formula, space group, method, result
Tl2SBr6, Fm-3m, DFT-LDA, unit cell volume 960.5 Å³; number of formula units Z 4; volume per atom 26.68 Å³
CdCoS2, R3m, HSE, unit cell volume (hexagonal axes) 268.2 Å³; number of formula units Z 3; volume per atom 22.35 Å³
Zn4PtTi5, P4/mmm, r²SCAN, unit-cell volume 154.0 Å³; number of atoms in the cell 10
Ni4Pt, I4/mmm, GGA-PBEsol, volume of the unit cell (Z = 2) 114.5 Å³
MoZrGeSi3, Amm2, PET-OMat-S (machine-learned potential), unit cell volume 184.8 Å³; number of formula units Z 2
α-aluminum, -, GGA-PBEsol, cell volume (4 atoms) 64.97 Å³
Mo2Ti2N3, I4/mmm, GGA-PBEsol, conventional cell volume (14 atoms) 146.5 Å³
PtFe2Zr5, I4/mcm, r²SCAN, unit cell volume (Z = 4) 609.6 Å³
Ga2BeS4, I-4, r²SCANh, unit cell volume 268.1 Å³; number of atoms in the cell 14; volume per atom 19.15 Å³
Bi2In2LuAs, P-6m2, PET-MAD-S 1.6 (machine-learned potential), unit cell volume (6 atoms) 216.2 Å³
KNbO3, Ima2, r²SCAN, conventional cell volume (Z = 8) 622.0 Å³
GaYAg2GeO6, C2, r²SCAN, unit-cell volume 310.9 Å³; number of formula units Z 2
ZrHfN2, Pmma, GGA-PBEsol, unit cell volume 92.80 Å³; number of atoms in the cell 8; volume per atom 11.60 Å³
Na3ScO3, C2/m, r²SCAN, conventional cell volume (28 atoms) 480.5 Å³
Ga3Pd4La2Si, P-4m2, HISS, volume of the conventional unit cell 193.0 Å³; number of atoms in the cell 10; volume per atom 19.30 Å³
Li2GeSiO4, Cm, r²SCAN, unit cell volume 238.1 Å³; number of formula units Z 2
Cr2Sc4Si3C3, C2/c, r²SCAN, unit-cell volume (48 atoms) 669.6 Å³
Co3NP, Cmcm, r²SCAN, unit cell volume 189.3 Å³; number of formula units Z 4
CsNb2O6, Fd-3m, r²SCAN, volume of the unit cell 1171 Å³; number of atoms in the cell 72; volume per atom 16.27 Å³
Nb3Lu6C8, P-31m, r²SCAN, volume of the unit cell 237.0 Å³; number of formula units Z 1; volume per atom 13.94 Å³
AlNaTe2, I4/mcm, r²SCANh, volume of the unit cell (16 atoms) 469.1 Å³
AlCs6Sb3, P21/m, r²SCAN+rVV10, unit cell volume (20 atoms) 870.4 Å³; volume per atom 43.52 Å³
Al8Fe4Hf, I4/mmm, r²SCAN, unit cell volume 361.9 Å³; number of atoms in the cell 26; volume per atom 13.92 Å³
Na2ZnCl4, I-42m, r²SCAN+rVV10, unit cell volume 399.4 Å³; number of formula units Z 2